DFT results

Within GGA-PBEsol, MgZnCd2O4 (Amm2) is found to have a unit-cell volume of 222.6 Å³, a number of formula units Z of 2 and a volume per atom of 13.91 Å³. Within r2SCAN meta-GGA, AgAl$_{3}$Te$_{5}$ (P1, triclinic) is found to have a unit-cell volume (9 atoms) of 283.5 Å³ and a volume per atom of 31.50 Å³.